First-principles data

a-Al0.68P0.26Si0.06Ox | r2SCAN+rVV10 (remark: a learned potential made the glass) | density: 2.839 g/cm³ | Young's modulus: 101.101 GPa | mean coordination of the cations: 4.318 | mean bond length: 1.722 Å | formation energy: -2.968 eV/atom
Nb2Te9 [C2/c, #15] | HSE06+D3 | density: 6.191 g/cm³ | mean distance to the nearest neighbour: 2.744 Å | lattice constant a: 11.58 Å | lattice constant b: 13.86 Å | lattice constant c: 8.958 Å | β of the conventional cell: 95.40 °
SnGe2O6 [C2/c, #15] | r2SCAN meta-GGA | density: 5.00 g/cm³ | energy above competing phases: 78 meV/atom | cohesive energy: 4.88 eV/atom
amorphous Al61Hf27Ti12 oxide | r2SCAN+rVV10 (remark: a learned potential made the glass) | density: 5.465 g/cm³ | Young's modulus: 163.951 GPa | mean coordination of the cations: 5.332 | mean bond length: 1.932 Å | formation energy: -3.391 eV/atom
PbCuAsO4 [P-1] | r2SCAN meta-GGA | density: 6.34 g/cm³ | energy above competing phases: 5 meV/atom | cohesive energy: 4.22 eV/atom
Ba4Ir2O9 [P-62m, #189] | r2SCAN meta-GGA | density: 7.14 g/cm³ | energy above competing phases: 29 meV/atom | cohesive energy: 5.27 eV/atom
CoNi2IrAl4 [Pmmm] | r2SCAN meta-GGA | density: 8.169 g/cm³ | mean distance to the nearest neighbour: 2.482 Å | lattice constant a: 2.899 Å | lattice constant b: 5.771 Å | lattice constant c: 5.790 Å | mean distance from the Ir site to its 14 nearest neighbours: 2.699 Å
CdBeSe2 [I-42d, #122] | r2SCAN+rVV10 | density: 5.28 g/cm³ | energy above competing phases: 22 meV/atom | cohesive energy: 3.46 eV/atom
Y2MoN4 [Fd-3m, #227] | r2SCAN meta-GGA | density: 5.53 g/cm³ | energy above competing phases: 161 meV/atom | cohesive energy: 5.91 eV/atom
Fe2PdSb6 [P21/c] | r2SCAN meta-GGA | density: 8.09 g/cm³ | energy above competing phases: 54 meV/atom | cohesive energy: 3.26 eV/atom | states at Fermi level: 0.24 per eV per atom
Cu3Te [R-3m, #166] | r2SCAN meta-GGA | density: 7.13 g/cm³ | energy above competing phases: 47 meV/atom | cohesive energy: 3.50 eV/atom | states at Fermi level: 0.51 per eV per atom
amorphous antimony-tellurium (20 at.% Sb and 80 at.% Te) | a learned potential | density: 6.080 g/cm³ | number density: 28.958 atoms/nm³ | mean coordination: 3.066
KCaCoH6 [F-43m, #216] | r2SCAN meta-GGA | density: 2.452 g/cm³ | mean distance to the nearest neighbour: 1.777 Å | lattice constant a: 7.310 Å | mean distance from the K site to its 12 nearest neighbours: 2.600 Å
a-Se0.55Te0.38Ge0.07 | r2SCAN+rVV10 (remark: a learned potential made the glass) | density: 4.92 g/cm³
NaCaMgInBr6 [R3, #146] | r2SCAN meta-GGA | density: 3.667 g/cm³ | mean distance to the nearest neighbour: 2.795 Å | lattice constant a: 7.520 Å | lattice constant c: 18.91 Å | mean distance from the Mg site to its 6 nearest neighbours: 2.694 Å
EuCo9Si2 [I41/amd, #141] | r2SCAN meta-GGA | density: 8.26 g/cm³ | energy above competing phases: 95 meV/atom | cohesive energy: 4.65 eV/atom | states at Fermi level: 0.88 per eV per atom